DFT results

[r2SCAN+U fit to orders] CoMnF4 in Cmmm, transition: Curie: Curie-Weiss temperature from energy mapping = -75 K, spin-wave bandwidth from exchange constants fitted to magnetic orderings = 14 meV, spin-wave stiffness D from energy mapping = 102 meV Å²
[r2SCAN+rVV10 fit to orders] vanadium(II) fluoride in P-31m, trigonal, transition: Curie: Curie-Weiss temperature from energy mapping = -330 K; vs expt.: VF2 (tetragonal, P42/mnm): Curie-Weiss temperature = -80 K
[r2SCAN+U fit to orders] Co2(PO4)F in I4_1/amd, tetragonal, transition: Néel: Curie-Weiss temperature from energy mapping = -41 K, spin-wave bandwidth from exchange constants fitted to magnetic orderings = 13 meV, spin-wave velocity vsw from exchange constants fitted to different magnetic orders = 4.2 km/s; vs expt.: Co2(PO4)F (phase not stated): Curie-Weiss temperature = -53 K (Curie-Weiss fit above about 100 K, magnetic susceptibility)
[r2SCAN+U fit to orders] spinel cobalt ferrite in Fd-3m, cubic, transition: Curie: Curie-Weiss temperature from energy mapping = -308 K, spin-wave bandwidth from exchange constants fitted to magnetic orderings = 89 meV, spin-wave stiffness D from energy mapping = 109 meV Å²; vs expt.: Curie-Weiss temperature = 812 K (inverse spinel)
[r2SCAN fit to orders] Fe2InCrS6 in C2/c, monoclinic, transition: Néel: Curie-Weiss temperature from energy mapping = -964 K
[r2SCAN+U fit to orders] CsFeO2 in P4_12_12, tetragonal, transition: Néel: Curie-Weiss temperature from energy mapping = -1511 K, spin-wave bandwidth from exchange constants fitted to magnetic orderings = 142 meV, spin-wave velocity vsw from exchange constants fitted to different magnetic orders = 45.7 km/s
[r2SCAN+U fit to orders] Ni3FeO4 in Cmmm, orthorhombic, transition: Néel: Curie-Weiss temperature from energy mapping = -274 K, spin-wave bandwidth from exchange constants fitted to magnetic orderings = 123 meV